DFT results

DFT-PBEsol run on Sn2PO4Cl (Ama2, orthorhombic) finished: cell volume V = 552.6 Å³, number of formula units Z = 4
DFT-PBE run on GaScO3 (C2/m) finished: cell volume V = 242.6 Å³, number of atoms in the cell = 20
r2SCAN+rVV10 run on 1T-PdSe2 (P-3m1) finished: cell volume V (Z = 1) = 59.62 Å³
r2SCAN+rVV10 run on ZnZrTe3 (Pnma) finished: cell volume V (40 atoms) = 1188 Å³
vdW-DF3-opt2 run on Ta3TeS (Cmcm, orthorhombic) finished: cell volume V = 417.2 Å³, number of atoms in the cell = 20
DFT-PBEsol run on Cd2Y (P6/mmm, hexagonal) finished: cell volume V (3 atoms) = 70.03 Å³
DFT-r2SCAN run on NiS (nickel(II) sulfide) (Fm-3m, cubic) finished: cell volume V (8 atoms) = 104.3 Å³, volume per atom = 13.04 Å³
MACE-MPA-0 (machine-learned potential) run on Ni3CoGeSi3 (Pm, monoclinic) finished: cell volume V (Z = 1) = 98.67 Å³
DFT-PBE run on WSe3 (tungsten triselenide) (P4/nmm, tetragonal) finished: cell volume V = 304.8 Å³, number of atoms in the cell = 8, volume per atom = 38.10 Å³
AM05 run on TaAg2SbO6 (R-3, rhombohedral) finished: cell volume V (hexagonal axes, 30 atoms) = 362.6 Å³
DFT-r2SCAN run on LiTmSn2 (Cmcm) finished: cell volume V (16 atoms) = 365.3 Å³, volume per atom = 22.83 Å³
GAM run on PtCuMo6 (Pm-3, cubic) finished: cell volume V = 122.2 Å³, number of atoms in the cell = 8
MACE-MPA-0+D3(BJ) (machine-learned potential) run on NbWReS6 (Cm) finished: cell volume V (18 atoms) = 327.3 Å³
PET-OMAD-S (machine-learned potential) run on CuIrWTi (P4mm, tetragonal) finished: cell volume V (4 atoms) = 57.08 Å³, volume per atom = 14.27 Å³
DFT-PBEsol run on magnetite (Fe3O4) (Fd-3m) finished: cell volume V = 564.9 Å³, number of formula units Z = 8
DFT-r2SCAN run on Y4GeS3 (I4/mmm) finished: cell volume V = 356.6 Å³, number of formula units Z = 2
PET-OMat-S (machine-learned potential) run on cubic cesium germanium triiodide (Pm-3m, cubic) finished: cell volume V (Z = 1) = 217.6 Å³
DFT-r2SCAN run on Ba2NiCuZn6 (Fm-3m) finished: cell volume V (40 atoms) = 858.4 Å³
DFT-PBE run on Hf2CaSrO6 (Cmmm, orthorhombic) finished: cell volume V = 271.5 Å³, number of formula units Z = 2
MACE-MPA-0 (machine-learned potential) run on LiSr2Si (Amm2, orthorhombic) (remark: doubtful: it relaxed to a cell whose proportions differ from the given one's by over 8%) finished: cell volume V (8 atoms) = 253.4 Å³, volume per atom = 31.68 Å³
Tersoff (force field) run on 4H-germanium finished: cell volume V (8 atoms) = 181.0 Å³
r2SCAN+U run on FeMnF5 (C2221, orthorhombic) finished: cell volume V (Z = 4) = 348.0 Å³, volume per atom = 12.43 Å³
DFT-HSE06 run on LaNbO4 (I41/a) finished: cell volume V = 338.5 Å³, number of atoms in the cell = 24
r2SCAN+rVV10 run on CrSr2N3 (P-1, triclinic) finished: cell volume V (12 atoms) = 184.4 Å³